DFT results

[r2SCAN meta-GGA] body-centered cubic Ba: conventional cell volume = 129.8 Å³, number of atoms in the cell = 2
[GGA-PBEsol] In2GaAlAs4 (I-42m): conventional cell volume = 405.2 Å³, number of atoms in the cell = 16
[r2SCAN meta-GGA] cubic intermetallic CrMn2Co (No. 225) (remark: doubtful): conventional cell volume = 210.6 Å³, number of formula units Z = 4
[GGA-PBEsol] tetragonal hafnium titanium silicide (Hf5TiSi4) (No. 83): conventional cell volume = 172.2 Å³, number of atoms in the cell = 10
[r2SCAN meta-GGA] tetragonal barium lutetium tungsten oxide (Ba2LuWO6) (No. 139): conventional cell volume (20 atoms) = 290.0 Å³, volume per atom = 14.50 Å³
[optB86b-vdW] hexagonal C1 Ge1 (No. 194): conventional cell volume (4 atoms) = 71.67 Å³
[r2SCAN meta-GGA] rhombohedral thallium bismuth telluride (TlBiTe2) (No. 166): conventional cell volume (hexagonal axes) = 428.2 Å³, number of atoms in the cell = 12
[GGA-PBE] orthorhombic indium vanadium oxide (InVO4) (No. 65): conventional cell volume (Z = 2) = 139.0 Å³
[PBEsol+D3] high tridymite (SiO2): conventional cell volume = 208.0 Å³, number of atoms in the cell = 12
[r2SCAN meta-GGA] Mg3ZnO4 (P3m1): conventional cell volume = 94.59 Å³, number of formula units Z = 1
[GFN1-xTB (tight binding)] SnC5Si2 (Cm) (remark: doubtful: it relaxed to a cell whose proportions differ from the given one's by over 8%): conventional cell volume (16 atoms) = 169.7 Å³
[PET-OMat-S (machine-learned potential)] tetragonal Mn3 S2 Se1 (No. 119) (remark: not the ground state): conventional cell volume = 284.0 Å³, number of atoms in the cell = 12
[GGA-PBEsol] rhombohedral C3 N1 Ti4 (No. 166): conventional cell volume (hexagonal axes) = 234.2 Å³, number of formula units Z = 3
[SevenNet-0 (machine-learned potential)] hexagonal As4 Ge3 (No. 173): conventional cell volume = 390.6 Å³, number of formula units Z = 2
[GGA-PBEsol] tetragonal Pb2 S1 Se1 (No. 123): conventional cell volume = 108.6 Å³, number of formula units Z = 1, volume per atom = 27.16 Å³
[HSE06 hybrid DFT] Cu3Au-type Ni3Mn: conventional cell volume = 46.37 Å³, number of atoms in the cell = 4, volume per atom = 11.59 Å³
[r2SCAN meta-GGA] trigonal F6 Ga3 Na1 O2 (No. 164): conventional cell volume (Z = 1) = 150.2 Å³, volume per atom = 12.52 Å³
[r2SCAN+D4] orthorhombic H3 K1 O6 Se2 (No. 60): conventional cell volume = 615.8 Å³, number of atoms in the cell = 48
[r2SCAN meta-GGA] rhombohedral intermetallic Zr2V3Co (No. 166): conventional cell volume (hexagonal axes, Z = 3) = 284.4 Å³
[GGA-PBE] La2ScAlO6 (P4/mmm): conventional cell volume = 123.6 Å³, number of formula units Z = 1
[GGA-PBEsol] orthorhombic intermetallic HfZr4 (No. 71): conventional cell volume = 220.2 Å³, number of formula units Z = 2
[r2SCAN+rVV10] pyrite-type IrTe2: conventional cell volume = 271.6 Å³, number of atoms in the cell = 12, volume per atom = 22.63 Å³
[GFN1-xTB (tight binding)] trigonal C12 Nb2 Si9 Ta1 (No. 157): conventional cell volume = 286.4 Å³, number of atoms in the cell = 24, volume per atom = 11.93 Å³
[r2SCAN meta-GGA] monoclinic titanium platinum palladium silicide (Ti2PtPdSi4) (No. 6): conventional cell volume (8 atoms) = 117.9 Å³
[SevenNet-0+D3(BJ) (machine-learned potential)] triclinic Ca1 La1 Nb1 O6 Zn1 (No. 1): conventional cell volume (10 atoms) = 126.0 Å³, volume per atom = 12.60 Å³
[HSE06 hybrid DFT] Mo2N (Pmmn): conventional cell volume = 70.20 Å³, number of atoms in the cell = 6, volume per atom = 11.70 Å³
[r2SCAN meta-GGA] cubic intermetallic LaAg4In (No. 216): conventional cell volume (Z = 4) = 507.4 Å³
[LAK] hexagonal H6 Lu1 O6 Y1 (No. 174): conventional cell volume (Z = 1) = 119.9 Å³, volume per atom = 8.568 Å³
[SevenNet-0 (machine-learned potential)] tetragonal Bi1 Ge1 Sb1 Te4 (No. 119): conventional cell volume (Z = 2) = 472.3 Å³
[r2SCAN meta-GGA] Mg2InSbN4 (I-42m): conventional cell volume (Z = 2) = 222.7 Å³
[r2SCAN meta-GGA] epsilon-Ti2N (No. 136): conventional cell volume = 73.62 Å³, number of atoms in the cell = 6
[HSE06+D3] rhombohedral LaAlO3 (No. 167): conventional cell volume (hexagonal axes) = 316.2 Å³, number of atoms in the cell = 30